{"compound": "orthorhombic SbAsSe3", "space_group": "#62", "system": "H_i center", "method": "HSE06", "remark": "further charges may be stable", "(1-/1+) thermodynamic transition level above the valence band edge [eV]": 0.90, "(1-/1+) thermodynamic transition level below the conduction band edge [eV]": 0.03}
{"compound": "tetragonal ZrIn3", "space_group": "#139", "system": "+1.2% biaxial strain in the (001) plane", "method": "PBEsol", "remark": "without LO-TO splitting", "highest phonon wavenumber at q = 0 (without LO–TO splitting) [cm-1]": 175}
{"compound": "tetragonal BaSrCu4V4O16", "space_group": "#122", "method": "r²SCAN+U", "energy above hull (E_hull) [meV per atom]": 7, "crystallographic density Dx [g/cm³]": 4.75}
{"compound": "tetragonal Cd3BeS4", "space_group": "#121", "system": "S_Cd center, site 2a at 0 0 0, in the growth that favours it most", "method": "r²SCAN with HSE06 band edges", "remark": "further charges may be stable", "defect formation energy ΔHD,q (q = -2, EF = EV) [eV]": 5.59}
{"compound": "tetragonal Rh3Zn2Ga", "space_group": "#123", "method": "r2SCAN", "formation energy per atom [eV atom⁻¹]": -0.59}
{"compound": "Co5Ga6", "space_group": "Immm", "method": "MACE-MPA-0 (machine-learned potential)", "formation energy per atom [eV atom⁻¹]": -0.29}
{"compound": "MgCd5S4Te2", "space_group": "P3m1", "method": "BEEF-vdW", "remark": "doubtful: the gap is so narrow that the bands may be crossed or inverted", "calculated lowest direct band-gap energy E_dir [eV]": 0.016}
{"compound": "TiGeO4", "space_group": "I-4", "method": "PBEsol+DMFT", "largest persistent d-electron local moment in the paramagnet [Bohr magnetons]": 0.026, "largest instantaneous d-electron local moment [Bohr magnetons]": 1.202}
{"compound": "monoclinic Ag3Se2", "space_group": "#12", "method": "r2SCAN", "interband ε2 at 3 eV": 9.8, "interband ε2 at 5 eV": 5.1}
{"compound": "C8H6BrNS2", "space_group": "P21", "method": "r²SCAN+rVV10", "unsigned quadrupole coupling constant (QCC) of Br [MHz]": 548, "frequency of the uppermost Br NQR line [MHz]": 274}
{"compound": "orthorhombic Ca2RuPtSn4", "space_group": "#38", "method": "r2SCAN", "resistivity–mean free path product along the worst axis [×10⁻¹⁶ Ω m²]": 30.0}
{"compound": "monoclinic Pm2TbYN4", "space_group": "#10", "method": "r²SCAN shifted to the HSE06 gap", "index of refraction at 589 nm almost perpendicular to the ab-plane": 2.79, "refractive index at 589 nm in a direction 5° from the a axis": 2.81, "refractive index at 589 nm for light polarized along b": 2.81}
{"compound": "AgCd2AlSe4", "space_group": "I-42m", "method": "r²SCAN+rVV10 shifted to the HSE06 gap", "n(0)": 2.45, "electronic part of the relative permittivity (εel)": 6.02, "index of refraction at 589 nm": 2.74, "long-wavelength birefringence": 0.024, "birefringence (λ = 589 nm)": 0.070, "lowest photon energy with direct absorption coefficient α_dir ≥ 1 μm⁻¹ [eV]": 1.99}
{"compound": "L21 Ni2TiGa", "method": "r2SCAN", "plasma frequency ωp [eV]": 4.11, "√⟨v_F²⟩ [×10⁵ m/s]": 3.07, "figure of merit ρ0λ [×10⁻¹⁶ Ω m²]": 9.41}
{"compound": "trigonal CoWS2Se2", "space_group": "#164", "method": "rev-vdW-DF2", "formation energy per atom [eV atom⁻¹]": -0.40}
{"compound": "monoclinic Ag5InSn", "space_group": "#15", "system": "V_In (q = 0) center, 28-atom cell", "method": "HSEsol", "density of electronic states g(E) within roughly 0.4 eV on either side of the Fermi level [states/eV per atom]": 0.243}
{"compound": "monoclinic Na3Cd2TcO6", "space_group": "#12", "method": "r2SCAN", "n(Cd 4d) per atom summed over filled states": 9.9, "occupied Cd 4d band center relative to the valence band maximum [eV]": -7.51, "n(Tc 4d) per atom summed over filled states": 4.5, "occupied Tc 4d band center relative to the valence band maximum [eV]": -3.94, "n(O 2p) per atom summed over filled states": 5.1, "occupied O 2p band center relative to the valence band maximum [eV]": -3.03}
{"compound": "orthorhombic Ba2PtAs3", "space_group": "#69", "method": "r²SCAN+rVV10", "lightness in the CIE L*a*b* color space": 70, "a*": 2, "CIE b*": -1, "colour coordinate C* (CIELAB)": 2}
{"compound": "orthorhombic Eu2YTaO7", "space_group": "#63", "method": "r²SCAN shifted to the HSE06 gap", "refractive index at 589 nm for light polarized along a": 2.11, "refractive index at 589 nm for light polarized along b": 2.03, "nc(589 nm)": 1.97}
{"compound": "InGaAs2 (100) [zincblende (110)] on top of MoSe2 (0001), fit 2", "method": "r²SCAN+rVV10 with HSE06 band edges", "VBO (film relative to the substrate) [eV]": 0.504, "CBO (film relative to the substrate) [eV]": -0.339}
{"compound": "alpha-CsCl", "space_group": "#221", "method": "PBE0", "formation energy per atom [eV atom⁻¹]": -2.08, "measured": "formation enthalpy -443.04 kJ/mol (298 K)"}
{"compound": "GeSbTe3", "space_group": "P21/m", "method": "HSE06", "remark": "doubtful", "density of electronic states g(E) within roughly 0.2 eV on either side of the Fermi level [states/eV per atom]": 0.471}
{"compound": "orthorhombic Zr6TiV3Ag2", "space_group": "#63", "method": "PBEsol", "remark": "not the ground state; doubtful: the run may have ended in a false, metastable or unconverged electronic or spin state", "density of electronic states g(E) within roughly 0.4 eV on either side of the Fermi level [states/eV per atom]": 1.337, "largest atomic spin magnetic moment [Bohr magnetons]": 0.696, "energy relative to the ordered I4mm structure [meV per atom]": 4.826, "spin polarisation near the Fermi level [%]": -0.78}
{"compound": "rhombohedral In5N2P2Sb", "space_group": "#160", "method": "PET-OMat-S (machine-learned potential)", "B0 [GPa]": 60}